Computed values

crystal & space group & theory & conventional cell volume [Å³] & number of atoms in the cell & volume per atom [Å³] \\
\hline
AlIn2N3 & P63mc & DFT (r2SCAN) & 165.8 & 12 & 13.82 \\